| formula | space group | system | functional | remark | result |
|---|---|---|---|---|---|
| barium nickel fluoride (BaNiF4) | Cmc21, no. 36 | - | r²SCAN+U shifted to the HSE06 gap | - | direct absorption onset at α = 1 μm⁻¹ 6.27 eV; computed offset of the absorption onset above the band gap 0.10 eV; direct absorption onset at α = 10 μm⁻¹ 6.67 eV; linear absorption coefficient (direct transitions, 589 nm) 0.00 per μm; maximum theoretical PV efficiency for a 0.5-micrometer-thick absorber (direct absorption only) 0.0 % |
| NiPt5 | C2/m, no. 12 | - | r²SCAN + SOC | - | m_orb(Ni) for M ∥ [0.57 0 1] 0.000 μ_B |
| GeHf2N4 | Pbam, no. 55 | - | r2SCAN | - | magnetic moment per atom 0.00 μB/atom |
| InIr5Ta4 | Pmmm, no. 47 | - | r2SCAN | - | In 5p orbital occupancy per atom 2.3; E_F-referenced center of mass of the occupied In 5p partial DOS -4.43 eV |
| Li3MnO6Rh | C2, no. 5 | - | r²SCAN+U | - | valence band edge splitting ΔE_v between spin channels 0.36 eV; energy of the other spin channel's band edge above the conduction band minimum 2.34 eV |
| alpha-Al2O3 | R-3c | Si on Al's site next to Ti on Al's site | r2SCAN | - | (2+/+) charge transition level above the VBM 3.13 eV; (+/0) charge transition level above the VBM 5.08 eV; (0/-) charge transition level above the VBM 6.24 eV; (-/2-) charge transition level above the VBM 6.60 eV; (2-/3-) charge transition level above the VBM 7.14 eV; (3-/4-) charge transition level above the VBM 7.24 eV |
| CdCl3FK2 | Immm, no. 71 | - | HSE06 | - | computed bandgap energy 5.07 eV |
| CuIrS4Si | Imma, no. 74 | p-type carriers | r²SCAN + SOC | The undoped crystal's own electrons and holes change the coefficient by 10 μV/K or more up to 10¹⁸ per cm³ at 900 K, and the second set's often at heavier doping and lower temperature too. Those values hang on the gap, and on giving electrons and holes the same relaxation time. r2SCAN usually makes a gap too narrow. HSE06 gives these bands a gap of 2.05 eV | Seebeck coefficient at 900 K and a carrier concentration of 1e+18 cm⁻³ 800 μV K⁻¹; Seebeck coefficient at 900 K and a carrier concentration of 1e+19 cm⁻³ 613 μV K⁻¹; Seebeck coefficient at 900 K and a carrier concentration of 1e+20 cm⁻³ 414 μV K⁻¹; Seebeck coefficient at 900 K and a carrier concentration of 1e+21 cm⁻³ 217 μV K⁻¹ |
| Mg2C3 | Pnnm | - | r²SCAN+rVV10 | doubtful | direction-averaged hole mass m_h (harmonic mean) 1.238 m_0 |
| 2H-molybdenum diselenide | P63/mmc, no. 194 | vacancy on the Mo sublattice, in the growth that favours it most | r²SCAN+rVV10 with HSE06 band edges | - | formation energy E_f of the defect with charge +2 for a Fermi level at the top of the valence band 4.08 eV; formation energy E_f of the defect with charge +1 for a Fermi level at the top of the valence band 3.74 eV; formation energy E_f of the defect with charge 0 for a Fermi level at the top of the valence band 3.81 eV; formation energy E_f of the defect with charge -1 for a Fermi level at the top of the valence band 4.26 eV; formation energy E_f of the defect with charge -2 for a Fermi level at the top of the valence band 5.24 eV; formation energy E_f of the defect with charge -3 for a Fermi level at the top of the valence band 6.47 eV |
| NaOsCl6 | P42/m | - | r²SCAN+rVV10 | - | splitting between the top valence band and the next same-spin band 0.00 eV |
| half-Heusler BiHoPd | - | - | r2SCAN | - | mean Bader atomic volume of holmium 17.4 Å³; mean Bader atomic volume of palladium 23.4 Å³; mean Bader atomic volume of bismuth 32.7 Å³ |
| AsCaNi2P | I4mm, no. 107 | - | HSE06 | - | computed bandgap energy 0.00 eV |
| Zr2Pd2CuAgIn2 | P-4m2 | - | r2SCAN | - | optical reflectivity R at 450 nm 38 %; optical reflectivity R at 550 nm 39 %; optical reflectivity R at 633 nm 47 %; optical reflectivity R at 650 nm 49 % |
| Mg6O8Zr | Fm-3m, no. 225 | vacancy on the O sublattice, site 24e at 0.24 0 0 | r²SCAN with HSE06 band edges | The perfect crystal gains by a distortion that a defect or a carrier set off in another calculation, so it is probably unstable at 0 K, and these numbers are for the undistorted form | 0–0 transition energy for electron capture starting from charge state +2 3.31 eV; structural relaxation energy after a defect of charge +2 captures an electron 1.31 eV; average phonon energy ⟨ħω⟩ for electron trapping at a defect of charge +2 61 meV; lower bound on the Huang–Rhys factor S for electron capture in charge state +2 21.3; classical CC-diagram barrier to nonradiative electron trapping by a defect of charge +2 0.77 eV; luminescence peak if a centre of charge +2 captures an electron radiatively 2.01 eV |
| hexagonal Ti2AlC(0001) on triclinic In4Sn3O12(001) | - | - | r²SCAN+rVV10 | - | minimum interfacial distance 1.98 Å; interface dipole -0.21 eV |
| CuTa2W2 | I4/mmm, no. 139 | - | PET-OMat-S (machine-learned potential) | - | softest optical mode frequency at q = 0 (negative if unstable) 93.20 cm^-1 |
| RuWO6 | P21 | - | r²SCAN+rVV10 | - | magnetic moment per atom 0.00 μB/atom |
| C4H10Hg2O6P2 | P21/c, no. 14 | - | r²SCAN+rVV10 | without LO-TO splitting | highest-frequency Γ mode without LO–TO splitting 3071 cm^-1 |
| TiNb3Al4 | Pmn21 | - | r2SCAN | - | unscreened plasma frequency 2.10 eV; v_F,rms 2.15 ×10⁵ m/s; electrical resistivity times electron MFP 25.9 ×10⁻¹⁶ Ω m²; smallest principal plasma frequency 1.67 eV; max. plasma freq. 2.48 eV; best-axis ρλ 19.7 ×10⁻¹⁶ Ω m² |
| CsWAsO6 | Ima2 | - | r2SCAN | - | electric field gradient (EFG) V_zz at cesium nuclei 3.22 ×10²¹ V/m²; EFG asymmetry (Cs) 0.61; magnitude of the Cs quadrupole coupling constant 0.267 MHz; maximum cesium nuclear quadrupole resonance (NQR) frequency 0.055 MHz; electric field gradient (EFG) V_zz at tungsten nuclei 21.5 ×10²¹ V/m²; EFG asymmetry (W) 0.97 |
| Bi2CaO8Ru | P2/m, no. 10 | - | r2SCAN | - | E_f -1.38 eV atom⁻¹ |
| C12H15CuN3O5 | P-1, no. 2 | - | r²SCAN+rVV10 | - | magnetic moment per atom 0.00 μB/atom |
| SrCm2O4 | Cmcm, no. 63 | - | r2SCAN | - | total magnetization 0.00 μB per formula unit |
| As6Ca5Si2 | Pbam, no. 55 | - | r2SCAN | - | c-axis hole effective mass 0.18 m_0; m*_h,b 2.1 m_0; m_h* (∥ a) 7.5 m_0 |
| Rh3Y2Zn | R-3m, no. 166 | - | r2SCAN | - | Rh–Zn nearest-neighbor distance 2.55 Å; Y–Rh nearest-neighbor distance 2.91 Å |
| C9H15ClN2O3 | P21, no. 4 | - | r²SCAN+rVV10 | - | single-crystal elastic constant C44 5.2 GPa; single-crystal elastic constant C55 2.7 GPa; single-crystal elastic constant C66 9.2 GPa; single-crystal elastic constant C15 0.4 GPa; single-crystal elastic constant C25 -0.5 GPa; single-crystal elastic constant C35 2.1 GPa |
| C10H12N2O4Zn | P2/c | - | r²SCAN+rVV10 | - | K/μ 2.37; v_l 4.12 km/s; speed of sound (transverse waves) 2.14 km/s; average acoustic velocity 2.40 km/s; characteristic Debye temperature Θ 347 K; minimum lattice thermal conductivity 1.1 W m⁻¹ K⁻¹ |
| AsRhSe | P213, no. 198 | - | r2SCAN | - | vib. free energy (50 K) 38 meV per atom; vib. free energy (100 K) 36 meV per atom; vib. free energy (200 K) 22 meV per atom; vib. free energy (298 K) -2 meV per atom; vib. free energy (600 K) -118 meV per atom; vib. free energy (1000 K) -330 meV per atom |
| copper diselenide (CuSe2) | C2/m, no. 12 | - | r2SCAN | - | Cu 3d partial density of states at the Fermi level per eV per Cu atom 0.37; Se 4p partial density of states at the Fermi level per eV per Se atom 0.51 |
| AgAl4Ti3 | P2/m, no. 10 | substitutional W impurity at the Ti site (next to 8 Al and 4 Ti), 16.7% W | r²SCAN+SOC | - | density of states N(E) averaged over approximately E_F ± 0.4 eV 0.575 states/eV per atom |
| ordered Mg0.5Cd0.5S0.75Se0.25 | R3m, no. 160 | substitutional Hg impurity at the Cd site (next to 1 S and 3 Se), 1 in 8 | HSE06 | - | computed largest E_g near the Fermi energy 2.039 eV; computed HOMO-LUMO gap 2.039 eV |